{"formula": "SrTiRh", "sg": "P4/nmm", "xc": "r2SCAN meta-GGA", "ε1 at 633 nm": 0.94, "dielectric loss factor ε″ at 633 nm wavelength": 15}
{"formula": "Sc3RuPt2", "sg": "P4/mmm", "xc": "r2SCAN meta-GGA", "closest Sc–Ru contact distance [Å]": 2.78, "closest Sc–Pt contact distance [Å]": 2.81}
{"formula": "t-LaVO4", "case": "at 1.5 GPa", "xc": "r2SCAN meta-GGA", "lowest zone-centre optic mode frequency (negative when imaginary) [cm-1]": 71.49, "mean clamped-ion dielectric constant": 3.941, "zero-frequency electronic refractive index (directional average)": 1.985, "signed birefringence (nε − nω)": 0.201}
{"formula": "Sr2MnTeO6", "sg": "I4/m", "xc": "r2SCAN+U", "incompressibility [GPa]": 135}
{"formula": "Y2NiIr4Ga3", "sg": "P-4m2", "xc": "r2SCAN meta-GGA", "electric field gradient (EFG) Vzz at yttrium nuclei [×10²¹ V/m²]": 2.58, "yttrium electric field gradient (EFG) asymmetry parameter": 0.66, "electric field gradient (EFG) Vzz at nickel nuclei [×10²¹ V/m²]": 2.69, "nickel electric field gradient (EFG) asymmetry parameter": 0.00, "Ni NQCC (absolute value) [MHz]": 10.6, "highest-frequency Ni NQR line [MHz]": 5.28}
{"formula": "Cs2Gd6N2Te7", "sg": "C2/m", "xc": "r2SCAN+rVV10", "closest Gd–N contact distance [Å]": 2.17, "closest Gd–Te contact distance [Å]": 3.06, "closest Cs–Te contact distance [Å]": 3.82}
{"formula": "GeSc2Se4", "sg": "R3m", "xc": "DFT-LDA", "remark": "doubtful: it includes the strain energy of another functional's geometry", "formation energy from the elements [eV/atom]": -1.23}
{"formula": "SrMgPd", "case": "(100) film, about 8 Å thick, with Si for the outermost Pd", "xc": "HSE06 hybrid DFT", "calculated bandgap energy [eV]": 0.00}
{"formula": "Li3La2AlSn4", "sg": "P-4m2", "xc": "r2SCAN meta-GGA", "average QTAIM atomic volume of Li [Å3]": 3.5, "average QTAIM atomic volume of La [Å3]": 25.7, "average QTAIM atomic volume of Al [Å3]": 15.8, "average QTAIM atomic volume of Sn [Å3]": 39.0}
{"formula": "Sc2InGaO6", "sg": "R3", "xc": "r2SCAN meta-GGA", "calculated bandgap energy [eV]": 3.90}
{"formula": "La2Ni2Si", "sg": "Immm", "xc": "r2SCAN meta-GGA", "closest Ni–Si contact distance [Å]": 2.42, "closest La–Ni contact distance [Å]": 3.02}
{"formula": "In3Te4", "sg": "R-3m", "case": "point defect Ga_In (site 1 of 2), 1/12 substitution", "xc": "vdW-DF-C09", "remark": "doubtful: it includes the strain energy of another functional's geometry", "energy of substitution [eV]": 0.17}